First-principles data

When Hg2PoTe (space group #123) (+2% uniaxial strain along [110]) is calculated with hybrid DFT (HSE06) (remark: without LO-TO splitting), the highest phonon wavenumber at q = 0 (without LO–TO splitting) is 103 cm-1.
When Si0.125Ge0.875/In0.1875Al0.625Ga0.1875As on Ge(110) is calculated with HSE06 + SOC, the VBM of Si0.125Ge0.875 relative to In0.1875Al0.625Ga0.1875As is 0.760 eV, the calculated band gap E_g of Si0.125Ge0.875 is 0.767 eV and the calculated band gap E_g of In0.1875Al0.625Ga0.1875As is 1.74 eV.
When C incorporated on the P sublattice in KSi2P3 (space group #15) (site 8f at 0.15 0.32 0.82) is calculated with r²SCAN with HSE06 band edges (remark: further charges may be stable), the ZPL position for electron capture by a center of charge 0 is 0.89 eV, the relaxation energy for electron capture in charge state 0 is 0.36 eV, the average phonon energy for electron capture in charge state 0 is 46 meV, the Huang–Rhys factor S (lower bound, electron capture, q = 0) is 7.8, the classical ΔE_b for nonradiative electron capture at charge 0 is 0.19 eV and the vertical emission energy for radiative electron capture by the 0 state is 0.53 eV.
When the Mo6Fe7(10-14) surface (space group #166) is calculated with DFT (r2SCAN), the surface energy γ is 2.8 J/m².